{"formula": "wurtz-stannite HgCu2SiSe4", "case": "antisite copper on the silicon sublattice", "xc": "r2SCAN with HSE06 band edges", "remark": "further charges may be stable", "N_unpaired (q = 0)": 1, "N_unpaired (q = -1)": 0.00, "N_unpaired (q = -2)": 1}
{"formula": "ZrAgGe2O7", "sg": "C2, monoclinic", "xc": "r²SCAN", "average QTAIM charge of Ag [e]": 1.08, "average QTAIM charge of Zr [e]": 2.74, "average QTAIM charge of Ge [e]": 2.52, "average QTAIM charge of O [e]": -1.27}
{"formula": "W2V3Fe3Li4O16", "sg": "P1, triclinic", "xc": "r2SCAN+U", "O 2p PDOS per atom integrated over occupied states": 5.0, "centroid of the occupied O 2p PDOS (E_VBM = 0) [eV]": -4.59}
{"formula": "FeAs2(010) on top of rhombohedral Ga2O3(0001)", "xc": "r2SCAN+rVV10", "interfacial work of separation [J m⁻²]": 0.587, "shortest interfacial contact distance [angstrom]": 2.52, "dipole-induced potential shift at the interface [eV]": -0.644}
{"formula": "InHf6Mg", "sg": "P4/mmm, tetragonal", "xc": "r²SCAN", "computed electronic band gap [eV]": 0.00}
{"formula": "Ti3AuC", "sg": "Cmcm", "xc": "r²SCAN", "ρλ figure of merit along the worst transport axis [×10⁻¹⁶ Ω m²]": 44.3}
{"formula": "Ir3NbTi4", "sg": "Pmmm, orthorhombic", "case": "193Ir Mössbauer spectrum", "xc": "r²SCAN", "average Mössbauer isomer shift (IS) referenced to iridium metal [mm/s]": 1.37}
{"formula": "RbF(100) on top of MgO(100)", "xc": "r2SCAN+rVV10", "interfacial work of separation [J m⁻²]": 0.314, "shortest interfacial contact distance [angstrom]": 2.03, "dipole-induced potential shift at the interface [eV]": -0.995}
{"formula": "SrBiIn2O6", "sg": "R3", "xc": "r²SCAN", "Sr-site V_zz [×10²¹ V/m²]": 7.07, "electric field gradient asymmetry η at the strontium nucleus": 0.00, "absolute value of the nuclear quadrupole coupling constant of strontium [MHz]": 52.1, "maximum strontium nuclear quadrupole resonance (NQR) frequency [MHz]": 8.69, "Bi-site V_zz [×10²¹ V/m²]": -9.87, "electric field gradient asymmetry η at the bismuth nucleus": 0.00}
{"formula": "TiS2", "sg": "R-3m", "xc": "r2SCAN+rVV10", "E_exf per unit area [meV Å⁻²]": 21.3}
{"formula": "CaC4O4", "sg": "I41/amd", "xc": "r2SCAN shifted to the HSE06 gap", "long-wavelength limit of the optical refractive index n_∞": 1.72, "electronic contribution to the dielectric constant": 2.97, "n at 589 nm": 1.76, "zero-frequency electronic birefringence Δn(0)": 0.377, "birefringence (λ = 589 nm)": 0.422, "Abbe number (ν_d)": 27}
{"formula": "Cu2Ag5F12", "sg": "C2/m, monoclinic", "xc": "r²SCAN", "bulk elastic modulus [GPa]": 68}
{"formula": "Zn6RuSr2", "sg": "P-3m1, trigonal", "xc": "r²SCAN", "Bader volume averaged over Sr sites [Å3]": 18.5, "Bader volume averaged over Ru sites [Å3]": 24.3, "Bader volume averaged over Zn sites [Å3]": 19.6}
{"formula": "ThCN", "sg": "C2/m", "xc": "r²SCAN", "mean surface energy of the equilibrium morphology [J m⁻²]": 0.90, "surface area fraction of the dominant form on the equilibrium crystal shape [%]": 63, "Wulff shape flatness": 1.05, "elongation of the Wulff shape": 1.36, "ECS sphericity": 0.82, "formation energy of a 5-nanometer particle [eV/atom]": -0.998}
{"formula": "Zn2ZrLaSb2", "sg": "P-3m1, trigonal", "xc": "GGA-PBEsol", "N(E) within ~0.2 eV of E_F [states/eV per atom]": 0.604, "G_Hill [GPa]": 22.49, "isotropic Young's modulus in the Voigt–Reuss–Hill (VRH) scheme [GPa]": 61.24, "elastic constant C11 [GPa]": 116.9, "elastic constant C12 [GPa]": 77.74, "elastic constant C13 [GPa]": 68.05}
{"formula": "CrTi4Ge3", "sg": "I4/mcm, tetragonal", "xc": "r²SCAN", "cell volume per atom [Å³/atom]": 15.4}
{"formula": "AuPdV", "sg": "Pmmm, orthorhombic", "case": "+2% uniaxial deformation along [001], cell otherwise fixed", "xc": "OFR2", "computed electronic band gap [eV]": 0.00}
{"formula": "ZnAlAsSe", "sg": "R3m", "case": "-0.5% biaxial strain in the (0001) plane", "xc": "BEEF-vdW", "computed electronic band gap [eV]": 1.33}
{"formula": "SrAgSe2O6", "sg": "C2/c, monoclinic", "xc": "r²SCAN", "effective mass of holes in the b direction [m0]": 29}
{"formula": "V2Ba2O7", "sg": "C2/m, monoclinic", "case": "holes", "xc": "HSE06 with spin–orbit coupling", "(S²σ/τ)_max at T = 300 K [×10¹⁰ W/(m K² s)]": 9.5, "(S²σ/τ)_max at T = 600 K [×10¹⁰ W/(m K² s)]": 14, "(S²σ/τ)_max at T = 900 K [×10¹⁰ W/(m K² s)]": 15}
{"formula": "GaIr3Ca2Ge4", "sg": "P-4m2, tetragonal", "xc": "r²SCAN", "plasma energy ħω_p [eV]": 4.53, "rms Fermi velocity ⟨v_F²⟩^(1/2) [×10⁵ m/s]": 5.25, "product of resistivity and mean free path [×10⁻¹⁶ Ω m²]": 13.2, "min. plasma freq. [eV]": 2.82, "ħω_p (max) [eV]": 5.18, "ρ_0λ along the best axis [×10⁻¹⁶ Ω m²]": 10.1}
{"formula": "Cu3W", "sg": "Pm-3m, cubic", "case": "using the WRu3 cell parameters", "xc": "GGA-PBEsol", "lowest Γ-point phonon frequency excluding acoustic modes (imaginary reported as negative) [1/cm]": 81.53}
{"formula": "Pt5Ni4", "sg": "C2/m, monoclinic", "xc": "r²SCAN", "Ni-site μ_spin magnitude (incl. SOC) [μB]": 0.94, "Pt-site μ_spin magnitude (incl. SOC) [μB]": 0.39, "net μ_spin (SOC) [μB per formula unit]": 5.38}
{"formula": "La2Ni2Zn3Al", "sg": "Cm", "xc": "r²SCAN", "ρλ figure of merit along the worst transport axis [×10⁻¹⁶ Ω m²]": 33.7}
{"formula": "CaSn2Br6", "sg": "C2/m", "case": "Ga substituting for Sn, 1 in 6", "xc": "HSE", "remark": "doubtful: it includes the strain energy of another functional's geometry", "substitution energy [eV]": 1.09}
{"formula": "Ag8Cu", "sg": "I4/mmm, tetragonal", "xc": "r²SCAN", "density of states at the Fermi energy [per eV per atom]": 0.25}
{"formula": "Zn3Cu2PdScHf2", "sg": "Amm2, orthorhombic", "xc": "SevenNet-0 (machine-learned potential)", "bulk elastic modulus [GPa]": 117}
{"formula": "SnMg2S2Cl4", "sg": "P-3m1, trigonal", "xc": "r2SCAN+rVV10", "bulk elastic modulus [GPa]": 27}
{"formula": "β-Si3N4", "case": "nitrogen-site oxygen adjacent to silicon-site boron", "xc": "r²SCAN", "metastable trap level E_t − E_v (0/-) [eV]": 4.89, "metastable trap level E_t − E_v (-/2-) [eV]": 4.06}
{"formula": "InLaBa2Te5", "sg": "Cmc21, orthorhombic", "xc": "r2SCAN+rVV10", "rigidity modulus [GPa]": 17.0, "elastic modulus [GPa]": 43.2, "Poisson's ratio": 0.27, "crystal density [g cm⁻³]": 5.75, "incompressibility K [GPa]": 30.9, "elastic anisotropy index Aᵁ": 0.70}
{"formula": "Li8N2Se", "sg": "I41md", "case": "electrons", "xc": "r2SCAN with spin–orbit coupling", "Seebeck coefficient S at T = 900 K and doping concentration 1e+18 cm⁻³ [uV/K]": -524, "Seebeck coefficient S at T = 900 K and doping concentration 1e+19 cm⁻³ [uV/K]": -329, "Seebeck coefficient S at T = 900 K and doping concentration 1e+20 cm⁻³ [uV/K]": -165, "Seebeck coefficient S at T = 900 K and doping concentration 1e+21 cm⁻³ [uV/K]": -100}
{"formula": "SnSeS", "sg": "P3m1, trigonal", "case": "(4,4) superlattice", "xc": "r2SCAN+D3(BJ)", "cell volume per atom [Å³/atom]": 24.6}